First-principles data

r²SCAN gives Ba$_{2}$Ti$_{2}$Fe$_{2}$As$_{4}$O (space group No. 139) a shortest Ti–O bond length of 2.02 Å, a shortest Fe–As bond length of 2.44 Å, a shortest Ti–As bond length of 2.69 Å and a shortest Ba–As bond length of 3.43 Å.
r2SCAN+rVV10 gives Rb3Hg2Br7 (space group Cmmm) a shortest Hg–Br bond length of 2.68 Å and a shortest Rb–Br bond length of 3.54 Å.